1. TiMoRe2 (I4/mmm): r²SCAN imaginary part of the interband dielectric function averaged over 800–2500 nm 56.9, ⟨σ_abs⟩/V over the 700–1350 nm band for a small sphere in H₂O 2.9 μm² per μm³, ⟨σ_abs⟩/V over the 400–700 nm band for a small sphere in H₂O 9.1 μm² per μm³
2. monoclinic La₄N₂Se₂S (C2/m, no. 12): r²SCAN energy separation between the two highest valence bands 0.52 eV